- Ag1 Ni1 O8 S2 (C2/m, no. 12): r2SCAN+U total magnetic moment per formula unit 0.00 μB
- La3BiO6 (Pm): DFT-r2SCAN magnetic moment per formula unit 0.00 μB
- BaLa2Co2ThO8 (P4/mmm): DFT-HSE06 total spin moment 0.00 μB/formula unit
- C6 Ca2 Ga1 Si1 (P-6m2, no. 187): DFT-r2SCAN magnetic moment 0.00 μB/formula unit
- MnRhP (Pnma): DFT-PBEsol total magnetic moment 3.01 μB per formula unit
- BaNiP (barium nickel phosphide) (P213, no. 198): DFT-PBE magnetic moment 0.00 μB/formula unit
- NaW2O2Cl6 (Imm2): r2SCAN+U+rVV10 magnetic moment per formula unit 0.08 μB
- Lu2 O6 Te1 (P-31c, no. 163): DFT-HSE06 M_tot per f.u. 0.00 μB
- Hf4Ir2Pd2Sn2SbAs (R3m): MS2 total spin moment 0.00 μB per formula unit
- Co1 P1 Se1 (Pca21, no. 29): r2SCAN+rVV10 magnetic moment 0.00 μB/formula unit
- intermetallic Hf4CoAg (P4/mmm, no. 123): DFT (LDA) total spin moment per formula unit 0.17 μB
- intermetallic PaSc (P-6m2, no. 187): r2SCAN+rVV10 magnetic moment 0.00 μB per formula unit
- F2 Mn1 Ni1 O2 (Cmmm, no. 65): r2SCAN+U (remark: the magnetic order is undecided) net moment per formula unit 5.00 μB
- CuTi2O5 (copper titanium oxide) (C2/c, no. 15): DFT-r2SCAN magnetic moment 0.00 μB/formula unit
- In3 P1 Se1 Te2 (Pmn21, no. 31): r2SCAN+rVV10 total magnetic moment 0.00 μB per formula unit
- Cu3TiTe4 (copper titanium telluride) (P-42m, no. 111): r2SCAN+rVV10 net moment per formula unit 0.00 μB
- B2 C1 Ni2 Y1 (I4/mmm, no. 139): r2SCAN+D3 magnetic moment per formula unit 0.00 μB
- La4As3 (lanthanum arsenide) (I-43d, no. 220): r2SCAN+rVV10 total magnetic moment 0.00 μB/formula unit
- TiVO4 (titanium vanadium oxide) (Pmn21, no. 31): r2SCAN+D3(BJ)-ATM total magnetic moment per formula unit 1.00 μB
- CrGaNb2O8 (chromium gallium niobium oxide) (C2/m, no. 12): PBEsol+U (remark: another spin order may be lower) total spin moment 3.0 μB/formula unit
- As1 F1 (P31, no. 144): r2SCAN+rVV10 net magnetic moment 0.00 μB/formula unit
- Cl1 H5 Y2 (P3m1, no. 156): r2SCAN+D4 net magnetic moment 0.00 μB per formula unit
- TiIrCoAl (F-43m): DFT-r2SCAN (remark: other calculations of this phase find no net moment) magnetic moment per formula unit 1.0 μB
- intermetallic TiVRhGa (F-43m, no. 216): DFT-r2SCAN total spin moment 3.00 μB per formula unit